| Crystal | Theory | Remark | n-type Schottky barrier [eV] | p-type Schottky barrier [eV] |
|---|---|---|---|---|
| film of Chevrel-phase Mo3Te4(11-20) on tetragonal AlInP2(100) [zincblende (110)] | r2SCAN+rVV10 with HSE06 band edges | this method failed a lab check: a barrier's change between two metals on one substrate | 1.11 | 1.07 |
| 1L MoSSe (S side down)/PdBi2 interface | r2SCAN+rVV10 with HSE06 band edges | this method failed a lab check: a barrier's change between two contacts, against spectra | 0.187 | 1.76 |
| film of cubic TiIr3(100) on tetragonal Cu2ZnGeSe4(001) | r2SCAN+rVV10 with HSE06 band edges | this method failed a lab check: a barrier's change between two metals on one substrate | 0.313 | 0.482 |
| film of CsCl-type HoHg(111) on trigonal Se(10-10) | r2SCAN+rVV10 with HSE06 band edges | this method failed a lab check: a barrier's change between two metals on one substrate; 4f levels left out | 0.430 | 1.15 |
| 1L WSe2/TiN(100) interface | r2SCAN+rVV10 with HSE06 band edges | this method failed a lab check: a barrier's change between two contacts, against spectra | 0.186 | 1.56 |
| film of cubic DyH2(111) on cubic Ge(111) | r2SCAN+rVV10 with HSE06 band edges | this method failed a lab check: a barrier's change between two metals on one substrate; 4f levels left out | 0.73 | -0.06 |
| Si(110)–V3Si interface, with Al segregation | r2SCAN with HSE06 band edges | this method failed its lab check | 0.42 | 0.70 |
| film of fcc Al(100) on tetragonal Cu2HgGeS4(001) | r2SCAN+rVV10 with HSE06 band edges | this method failed a lab check: a barrier's change between two metals on one substrate | -0.0171 | 1.10 |